DFT results

r²SCAN+rVV10 gives Au(100) covered by MgO(100) (remark: this method missed its lab check) a static permittivity of the film along the normal of 9.78.
r²SCAN+rVV10 gives Ir(111) covered by trigonal GeO2(10-10) (remark: this method missed its lab check) a static permittivity of the film along the normal of 6.43.
r²SCAN+rVV10 predicts that P31c Si3N4(10-10) on Fm-3m Al(110), which rearranged (remark: this method missed its lab check) has a static permittivity of the film along the normal of 7.84.